First-principles data

When the Mg_Ga-N_As associate in zinc-blende gallium arsenide is calculated with HSE, the defect magnetic moment μ in the q = -1 state is 0 μ_B.

We ran HSE on a vacancy of Hf next to interstitial H in HfZrO4 (Pc) (an ordered alloy) (remark: the host may rearrange around v_Hf–H_i(0)) and found that its defect magnetic moment μ in the q = 0 state is 1 μ_B.

We ran HSE on S on O's site next to interstitial N in monoclinic HfO2 (P21/c) (remark: S_O–N_i(-1) can rearrange into a lower defect; S_O–N_i can rearrange into a lower defect; a level of S_O–N_i may be missing) and found that its defect magnetic moment μ in the q = -1 state is 0 μ_B.

When the N_B-H_i associate in h-boron nitride is calculated with HSE (remark: some electrons of N_B–H_i(-3) may be the host's own; N_B–H_i(-3) may not be converged), the defect magnetic moment μ in the q = -3 state is 0 μ_B.

We ran HSE on the As_Si-Pt_Si associate in diamond cubic silicon (Fd-3m, cubic) (remark: another spin is within 0.1 eV) and found that its defect magnetic moment μ in the q = -1 state is 2 μ_B.

We ran HSE on the B_C-F_i associate in 4H-silicon carbide (P63mc, hexagonal) and found that its defect magnetic moment μ in the q = +2 state is 0 μ_B, its defect magnetic moment μ in the q = +1 state is 1 μ_B, its defect magnetic moment μ in the q = 0 state is 0 μ_B and its defect magnetic moment μ in the q = -2 state is 0 μ_B.

When the Hf_Si-P_Si associate in β-silicon nitride is calculated with HSE, the defect magnetic moment μ in the q = +1 state is 0 μ_B, the defect magnetic moment μ in the q = -1 state is 0 μ_B and the defect magnetic moment μ in the q = -3 state is 0 μ_B.